First-principles data

Formula	Symmetry	Theory	Result
titanium cobalt boride TiCoB	Cmcm, orthorhombic	DFT (PBEsol)	unit cell volume (12 atoms) 123.4 Å³; volume per atom 10.28 Å³
Nb2WMoS8	Pmm2	rev-vdW-DF2	unit cell volume 223.0 Å³; number of formula units Z 1; volume per atom 18.58 Å³
monoclinic LiBO2	-	DFT (r2SCAN)	unit cell volume 147.4 Å³; number of formula units Z 4; volume per atom 9.210 Å³
ordered K2AgSb0.5As0.5	Amm2, orthorhombic	DFT (PBE)	volume of the conventional unit cell 530.7 Å³; number of atoms in the cell 16
strontium manganese nitride Sr3MnN3	P63/m, hexagonal	DFT (r2SCAN)	unit-cell volume (14 atoms) 266.1 Å³
NiPtS2	Pmna	DFT (r2SCAN)	unit cell volume (Z = 2) 137.1 Å³; volume per atom 17.14 Å³
hafnium platinum vanadium sulfide HfPtVS6	P-31m, trigonal	r2SCAN+D3(BJ)	unit cell volume 356.8 Å³; number of formula units Z 2
Ba2SH2	I4/mmm	SCAN	unit cell volume (Z = 2) 227.6 Å³; volume per atom 22.76 Å³
Ta3CP2	R32	DFT (r2SCAN)	unit cell volume (hexagonal axes) 260.0 Å³; number of formula units Z 3
Ag-Zr-Al compound AgZr6Al	P4/mmm, tetragonal	hybrid DFT (HSE06)	conventional cell volume 169.0 Å³; number of atoms in the cell 8
Pd-Au-Ag-Ga compound PdAuAgGa	I-4m2, tetragonal	DFT (PBEsol)	conventional cell volume (8 atoms) 125.1 Å³
ZrPt2Se4Te2	P3m1, trigonal	optB88-vdW	unit-cell volume (Z = 1) 225.8 Å³
cobalt selenide Co7Se8	P-3m1, trigonal	DFT (r2SCAN)	cell volume 241.3 Å³; number of formula units Z 1; volume per atom 16.09 Å³
Mg2CdSe3	Cc	DFT (PBEsol)	unit-cell volume (Z = 4) 642.5 Å³
BaSn2O3	Imma	DFT (r2SCAN)	unit cell volume (Z = 4) 516.5 Å³
Al4GeO8	C2/m, monoclinic	MACE-MPA-0 (machine-learned potential)	conventional cell volume 265.4 Å³; number of formula units Z 2; volume per atom 10.21 Å³
potassium tantalum niobium oxide K2TaNbO6	Pm, monoclinic	DFT (PBEsol)	volume of the conventional unit cell 127.4 Å³; number of formula units Z 1; volume per atom 12.74 Å³
barium bismuth tungsten oxide Ba3Bi2WO9	P-3c1, trigonal	DFT (r2SCAN)	volume of the conventional unit cell (30 atoms) 491.4 Å³
Ba3MgRhO6	R-3c	DFT (r2SCAN)	volume of the unit cell (hexagonal axes) 1007 Å³; number of formula units Z 6
silver indium gallium sulfide Ag3InGa2S6	C2/m, monoclinic	DFT (r2SCAN)	unit cell volume 517.6 Å³; number of formula units Z 2
VPO5	C2/m	DFT (PBEsol)	volume of the conventional unit cell (28 atoms) 331.0 Å³
C12H4I4Se2S4	P-1, triclinic	rVV10	volume of the conventional unit cell 462.1 Å³; number of formula units Z 1
CuInGeSe4	I-4	DFT (r2SCAN)	volume of the unit cell 360.1 Å³; number of atoms in the cell 14
BaTeO4	P21/c	DFT (r2SCAN)	cell volume V 406.8 Å³; number of formula units Z 4
manganese aluminum silicide MnAlSi	I4/mmm, tetragonal	DFT (PBEsol)	conventional cell volume (12 atoms) 159.9 Å³
yttrium oxide Y2O3	P63/mmc, hexagonal	DFT (r2SCAN)	unit cell volume (Z = 2) 152.4 Å³
Ni-Cu-Al compound NiCu2Al3	P-3m1, trigonal	EAM (force field)	unit cell volume (6 atoms) 82.72 Å³; volume per atom 13.79 Å³
cadmium sulfide CdS	R-3, rhombohedral	r2SCAN+rVV10	unit cell volume (hexagonal axes, 36 atoms) 1029 Å³
Tb3Sb5O12	I-43m, cubic	DFT (r2SCAN)	unit cell volume 1264 Å³; number of atoms in the cell 80
α-cristobalite SiO2	P41212, tetragonal	BKS (force field)	cell volume V (12 atoms) 158.3 Å³
zirconium titanium oxide ZrTi3O8	P2/m, monoclinic	MACE-MPA-0 (machine-learned potential)	unit-cell volume 135.8 Å³; number of formula units Z 1
Mo-Al compound Mo2Al3	P4/m, tetragonal	DFT (LDA)	cell volume V (Z = 2) 146.5 Å³